DFT results

With r2SCAN meta-GGA, we obtain for the 193Ir Mössbauer spectrum of V2RhIr5 in Amm2 a site-averaged isomer shift δIS (rel. to Ir metal) of 0.79 mm/s.

Calculations on the 193Ir Mössbauer spectrum of Cr-Fe-Ir compound Cr2FeIr8 in C2/m with r2SCAN meta-GGA yield a site-averaged isomer shift δIS (rel. to Ir metal) of 0.53 mm/s.

Calculations on the 193Ir Mössbauer spectrum of Ra4AcIr3O12 (radium actinium iridium oxide) in C2/m with r2SCAN meta-GGA yield a site-averaged isomer shift δIS (rel. to Ir metal) of -0.53 mm/s.

Calculations on the 193Ir Mössbauer spectrum of YIr3P (yttrium iridium phosphide) in I4mm with r2SCAN meta-GGA yield a site-averaged isomer shift δIS (rel. to Ir metal) of 0.31 mm/s.

Calculations on the 193Ir Mössbauer spectrum of Mg5Ir6Si (magnesium iridium silicide) in Immm with r2SCAN meta-GGA yield a site-averaged isomer shift δIS (rel. to Ir metal) of -0.36 mm/s.

Calculations on the 193Ir Mössbauer spectrum of Nb-W-Ir compound NbWIr6 in P4/mmm with r2SCAN meta-GGA yield a site-averaged isomer shift δIS (rel. to Ir metal) of 0.44 mm/s.

Calculations on the 193Ir Mössbauer spectrum of IrSSi in P2_1 with r2SCAN meta-GGA yield a site-averaged isomer shift δIS (rel. to Ir metal) of 0.18 mm/s.

With r2SCAN meta-GGA, we obtain for the 193Ir Mössbauer spectrum of Sc-Ir compound ScIr5 in Cmmm a site-averaged isomer shift δIS (rel. to Ir metal) of 0.39 mm/s.

With r2SCAN meta-GGA, we obtain for the 193Ir Mössbauer spectrum of Sr-Mg-Ir-Sn compound Sr2MgIr3Sn4 in P-4m2 a site-averaged isomer shift δIS (rel. to Ir metal) of 0.07 mm/s.

Calculations on the 193Ir Mössbauer spectrum of Ir-Zn compound Ir7Zn in Fm-3m with r2SCAN meta-GGA yield a site-averaged isomer shift δIS (rel. to Ir metal) of 0.06 mm/s.

With r2SCAN meta-GGA, we obtain for the 193Ir Mössbauer spectrum of WIr5Ga4 in P4/mmm a site-averaged isomer shift δIS (rel. to Ir metal) of -0.57 mm/s.